According to r²SCAN+rVV10, hexagonal technetium(10-11) on an antiperovskite Sr3BiN(100) substrate has a shortest distance across the interface of 2.09 Å and a dipole-induced potential shift at the interface of 3.13 eV.
At the r2SCAN level, Ga2AlN2P (P3m1, #156) (remark: doubtful) shows a c-axis Drude plasma frequency of 1.355 eV.
According to r2SCAN, Sc4Mg3 (I4/mmm, #139) has a G of 32.9 GPa, an elastic modulus (E) of 80.8 GPa, a Poisson's ratio of 0.23, a crystallographic density Dx of 2.51 g/cm³, a K of 49.8 GPa and a universal anisotropic index of 2.2.
According to r²SCAN+rVV10, Os(0001) on V-ended VB2(0001) (aluminium diboride structure) has a work of separation (WoS) of 6.23 J/m^2, an effective work of adhesion min(W_sep, 2γ_metal) of 6.23 J/m^2 and an interfacial distance of 2.20 Å.
According to r²SCAN+rVV10, Fd-3m ZnGa2O4(100) on Fdd2 Sr3As4(110) has a work of interfacial separation of 1.64 J/m^2, a shortest distance across the interface of 2.33 Å and a dipole-induced potential shift at the interface of 1.69 eV.
At the r²SCAN+rVV10 level, Rb2Na3InO4 (Pnnm, #58) shows a bulk modulus B0 of 51 GPa.
According to r2SCAN, Ti4CrGe3 (I4/mcm, #140) has a G of 86 GPa and an elastic modulus (E) of 212 GPa.
At the PBEsol level, a (100) thin film of FePd2Cu (approximately 8 Å in thickness, {110}-oriented in the parent tetragonal frame, zinc in place of the outermost copper) shows an average DOS within approximately ±0.2 eV of the Fermi level of 0.775 states/eV per atom, a spin polarization near the Fermi level of -65.34 % and a largest single-site spin moment (m_max) of 3.280 Bohr magnetons.
According to r2SCAN, a random alloy of SrHf0.25Ru0.75O3 (I4/mcm) (remark: The cell didn't keep the structure that is given, since the atoms of one kind of site moved 0.23 Å together, so its values are those of a distorted form) has a heat of mixing of -4.9 meV per atom, a mixing enthalpy interaction parameter of -0.130 eV per shared site, a net spin magnetic moment per atom of 0.30 Bohr magnetons per atom, a crystallographic density Dx of 6.80 g/cm³ and a relative excess volume V^E/V_Vegard of 0.0 %.
According to r²SCAN+rVV10, C15H15F3N4O2 (P-1) has a minimum hydrogen–nitrogen bond distance d_min of 1.02 Å, a minimum carbon–hydrogen bond distance d_min of 1.08 Å, a minimum carbon–oxygen bond distance d_min of 1.24 Å, a minimum carbon–fluorine bond distance d_min of 1.34 Å and a minimum carbon–nitrogen bond distance d_min of 1.35 Å.
At the r2SCAN level, the (100) BaPtSi surface (P213, #198) (Si termination above Ba) shows an E_surf of 1.1 J/m^2.
At the r2SCAN level, FeRhIr2 (I-4m2, #119) shows an E_f of -0.1 eV atom⁻¹.